DFT results

K2NaAlP2 (Ibam) | r2SCAN+rVV10 | energy released on O2 uptake: 9.35 eV per molecule | relative mass taken up as O2 in the first step: 16.8 %